Calculated properties

In$_2$HfSiO$_7$ in Cm, #8
functional: PBEsol
unit cell volume (Z = 2): 297.5 Å³